First-principles data

* Ti6FeIn2 (space group Amm2): r²SCAN energy above the convex hull 65 meV atom⁻¹, cohesive energy (E_coh) 4.32 eV per atom, density of states at the Fermi level 0.77 per eV per atom, Sommerfeld parameter γ from the bare DOS at EF 16.38 mJ/(mol K²), density ρ 5.98 g/cc
* SnPd2RuSc4 (space group R-3m): r²SCAN energy above the convex hull 61 meV atom⁻¹, cohesive energy (E_coh) 5.02 eV per atom, density of states at the Fermi level 0.28 per eV per atom, Sommerfeld parameter γ from the bare DOS at EF 5.28 mJ/(mol K²), density ρ 6.82 g/cc, spin-orbit-corrected formation energy per atom -0.779 eV per atom
* SnCa5 (space group Cmmm): r²SCAN energy above the convex hull 87 meV atom⁻¹, cohesive energy (E_coh) 2.58 eV per atom, density of states at the Fermi level 0.59 per eV per atom, Sommerfeld parameter γ from the bare DOS at EF 8.40 mJ/(mol K²), density ρ 2.53 g/cc, spin-orbit-corrected formation energy per atom -0.296 eV per atom
* CoB (space group I41/amd): r²SCAN energy above the convex hull 36 meV atom⁻¹, cohesive energy (E_coh) 5.71 eV per atom, density of states at the Fermi level 0.38 per eV per atom, Sommerfeld parameter γ from the bare DOS at EF 1.78 mJ/(mol K²), density ρ 7.55 g/cc; vs experiment: CoB (Pnma): Sommerfeld coefficient = 0.66 mJ/(mol K²); CoB (orthorhombic, Pnma): density = 7.25 g/cm³
* VAs (space group P-6m2): r²SCAN energy above the convex hull 147 meV atom⁻¹, cohesive energy (E_coh) 4.28 eV per atom, density of states at the Fermi level 0.30 per eV per atom, Sommerfeld parameter γ from the bare DOS at EF 1.42 mJ/(mol K²), density ρ 6.97 g/cc; vs experiment: VAs (Pnma): density = 6.28 g/cm³
* WMo (space group Cmme): r²SCAN energy above the convex hull 10 meV atom⁻¹, cohesive energy (E_coh) 6.80 eV per atom, density of states at the Fermi level 0.46 per eV per atom, Sommerfeld parameter γ from the bare DOS at EF 2.16 mJ/(mol K²), density ρ 14.72 g/cc, spin-orbit-corrected formation energy per atom 0.008 eV per atom
* MgCu2Al (space group Fm-3m): r²SCAN energy above the convex hull 53 meV atom⁻¹, cohesive energy (E_coh) 3.46 eV per atom, density of states at the Fermi level 0.22 per eV per atom, Sommerfeld parameter γ from the bare DOS at EF 2.04 mJ/(mol K²), density ρ 5.37 g/cc
* In2Pd5Ca (space group I4/mmm): r²SCAN energy above the convex hull 62 meV atom⁻¹, cohesive energy (E_coh) 4.00 eV per atom, density of states at the Fermi level 0.36 per eV per atom, Sommerfeld parameter γ from the bare DOS at EF 6.72 mJ/(mol K²), density ρ 9.54 g/cc
* ZnCa2Si3 (space group Fmmm): r²SCAN energy above the convex hull 0.0 meV atom⁻¹, cohesive energy (E_coh) 3.77 eV per atom, density of states at the Fermi level 0.34 per eV per atom, Sommerfeld parameter γ from the bare DOS at EF 4.74 mJ/(mol K²), density ρ 3.08 g/cc
* Ba2FeTiO6 (space group P3m1): r2SCAN+U energy above the convex hull 32 meV atom⁻¹, density of states at the Fermi level 0.17 per eV per atom, Sommerfeld parameter γ from the bare DOS at EF 4.0 mJ/(mol K²), density ρ 6.01 g/cc
* Ga2LaSb (space group P4/mmm): r²SCAN energy above the convex hull 192 meV atom⁻¹, cohesive energy (E_coh) 3.64 eV per atom, density of states at the Fermi level 0.34 per eV per atom, Sommerfeld parameter γ from the bare DOS at EF 3.20 mJ/(mol K²), density ρ 6.85 g/cc, spin-orbit-corrected formation energy per atom -0.600 eV per atom
* ScRhAl (space group Pnma): r²SCAN energy above the convex hull 33 meV atom⁻¹, cohesive energy (E_coh) 5.32 eV per atom, density of states at the Fermi level 0.57 per eV per atom, Sommerfeld parameter γ from the bare DOS at EF 4.05 mJ/(mol K²), density ρ 5.72 g/cc
* Sr3Pd2 (space group P4/mbm): r²SCAN energy above the convex hull 41 meV atom⁻¹, cohesive energy (E_coh) 3.21 eV per atom, density of states at the Fermi level 0.20 per eV per atom, Sommerfeld parameter γ from the bare DOS at EF 2.40 mJ/(mol K²), density ρ 5.25 g/cc
* LaCu4Ag8 (space group I4/mmm): r²SCAN energy above the convex hull 39 meV atom⁻¹, cohesive energy (E_coh) 3.32 eV per atom, density of states at the Fermi level 0.34 per eV per atom, Sommerfeld parameter γ from the bare DOS at EF 10.5 mJ/(mol K²), density ρ 9.46 g/cc
* Mg6Pt5Ga (space group Immm): r²SCAN energy above the convex hull 68 meV atom⁻¹, cohesive energy (E_coh) 4.24 eV per atom, density of states at the Fermi level 0.28 per eV per atom, Sommerfeld parameter γ from the bare DOS at EF 7.8 mJ/(mol K²), density ρ 10.41 g/cc, spin-orbit-corrected formation energy per atom -0.746 eV per atom
* SnZnAg3 (space group P2_1/m): r²SCAN energy above the convex hull 60 meV atom⁻¹, cohesive energy (E_coh) 2.63 eV per atom, density of states at the Fermi level 0.30 per eV per atom, Sommerfeld parameter γ from the bare DOS at EF 3.55 mJ/(mol K²), density ρ 9.00 g/cc, spin-orbit-corrected formation energy per atom 0.038 eV per atom